Simulation summary

formula  space group  case  functional  remark  result  observed
Ge₅SiSn₄  Cm  point defect Bi(Sn) (site 2 of 4), 1 out of 12  DFT-HSE06  -  near-Fermi-level density of states (DOS, window half-width ≈ 0.4 eV) 0.149 states/eV per atom  -
DyKS₂  R3̄m  -  r²SCAN+rVV10  -  average vibrational frequency of the potassium atoms 132 cm-1; average vibrational frequency of the dysprosium atoms 108 cm-1; average vibrational frequency of the sulfur atoms 226 cm-1  -
YCuSnS3  Cmcm  -  DFT-r2SCAN  -  tin electric field gradient (Vzz) -4.07 ×10²¹ V/m²; EFG asymmetry parameter η at the Sn site 0.75  -
B₄Mn₂V  Immm  -  DFT-r2SCAN  -  σ_abs/V for a small spherical nanoparticle in water at λ = 400–700 nm 14 μm²/μm³; σ_abs/V for a small spherical nanoparticle in water at λ = 700–1350 nm 4.6 μm²/μm³  -
Ac₂BaO₅Pt  P4/mbm  -  DFT-r2SCAN  -  ΔEf -2.84 eV per atom  -
Mo₃TaVW  P2₁/m  -  DFT-r2SCAN  -  spectral width of the hyperbolic regime 0.00 eV; mean imaginary dielectric constant ε₂ due to interband transitions at wavelengths of 800 to 2500 nm 39  -
Ag2PdF6  P42/mnm  holes  r²SCAN+SOC  The undoped crystal's own electrons and holes change the coefficient by 10 μV/K or more up to 10¹⁸ per cm³ at 600 K and up to 10²⁰ at 900 K, and the second set's often at heavier doping and lower temperature too. Those values, of which some even have their sign reversed, hang on the gap, and on giving electrons and holes the same relaxation time. r2SCAN usually makes a gap too narrow; The holes are so heavy that they may hop rather than move in bands, which the calculation assumes  max. power factor/τ (T = 300 K) 15 ×10¹⁰ W/(m K² s); max. power factor/τ (T = 600 K) 17 ×10¹⁰ W/(m K² s); max. power factor/τ (T = 900 K) 18 ×10¹⁰ W/(m K² s)  -
MgPd6In  I4mm  -  DFT-r2SCAN  -  ρλ product along the least favorable axis 22.2 ×10⁻¹⁶ Ω m²  -
BaPd6Ge4  P-6m2  -  DFT-r2SCAN  -  avg. Bader charge (Ba) 1.24 e; avg. Bader charge (Pd) -0.33 e; avg. Bader charge (Ge) 0.19 e  -
AsCoGe  P2₁/c  -  DFT-r2SCAN  -  modulus of rigidity 75.1 GPa; Young's modulus 189 GPa; Poisson's ratio σ 0.26; ρ 7.58 g/cm³; incompressibility K 126 GPa; universal elastic anisotropy index 2.2  -
Mn₈MoZr₃  P1  -  DFT-r2SCAN  -  45 component of the elastic stiffness tensor in Voigt notation -1.1 GPa; 46 component of the elastic stiffness tensor in Voigt notation -0.4 GPa; 56 component of the elastic stiffness tensor in Voigt notation -6.8 GPa  -
P₃Sc₄Se  Cmmm  -  r²SCAN+rVV10  -  ΔEf -1.80 eV per atom  -
Ag₂Se₂Sn  R3̄m  -  DFT-HSE06  -  calculated energy gap including spin-orbit interaction 0.00 eV  -
Ag₂Au₁₀La  P1̄  -  vdW-DF2  -  near-Fermi-level density of states (DOS, window half-width ≈ 0.4 eV) 0.304 states/eV per atom  -
Au₂Se  P3̄m1  -  SevenNet-0 (machine-learned potential)  -  volume per atom 20.8 Å^3/atom  -
C₂Cr₂Sr  I4/mmm  -  vdW-DF-cx  -  calculated Eg 0.00 eV  -
Al₈RhSc₂  P4/mmm  -  DFT-r2SCAN  -  Bader volume averaged over Sc sites 11.6 Å^3; Bader volume averaged over Rh sites 36.1 Å^3; Bader volume averaged over Al sites 15.9 Å^3  -
ZrFeRhGa  F-43m  -  DFT-r2SCAN  -  minimum optical phonon frequency ω_min at the Γ point (imaginary modes negative) 190.1 cm-1  -
CSc₂Sn₂Y₂  I4/mmm  -  DFT-r2SCAN  -  intensity reflection coefficient at 450 nm 40 %; intensity reflection coefficient at 550 nm 50 %; intensity reflection coefficient at 633 nm 49 %; intensity reflection coefficient at 650 nm 49 %  -
InSbSe  Pnma  temperature: 600, bands: hse06, carriers: electrons, doping: 19  AMSET without the carriers' screening of phonons (r²SCAN's bands fitted to HSE06's, with spin-orbit coupling)  -  AMSET-predicted Seebeck coefficient α at 600 K for 10¹⁹ cm⁻³ electron doping -293 uV/K; AMSET power factor at 600 K and optimal electron doping along the most favourable axis 28.6 μW/(cm K²); n-type power factor anisotropy at 600 K (AMSET, best-axis peak over worst-axis value at the same doping) 3.3  -
AlB2-type B₂Mg  -  -  vdW-DF2  -  ΔEf -0.14 eV per atom  formation enthalpy = -13.3 kcal/mol (298 K)
BiGaTeO6  P312  -  DFT-r2SCAN  -  averaged Bi self-IFC 140 N/m; averaged Ga self-IFC 281 N/m; averaged Te self-IFC 730 N/m; averaged O self-IFC 218 N/m  -
V3Al2  C2/c  -  DFT-r2SCAN  -  intensity reflection coefficient at 450 nm 55 %; intensity reflection coefficient at 550 nm 57 %; intensity reflection coefficient at 633 nm 58 %; intensity reflection coefficient at 650 nm 57 %  -
O₇P₂Sn  P2₁/c  -  DFT-r2SCAN  -  modulus of rigidity 32.3 GPa; Young's modulus 78.2 GPa; Poisson's ratio σ 0.21; ρ 3.55 g/cm³; incompressibility K 43.5 GPa; universal elastic anisotropy index 1.4  -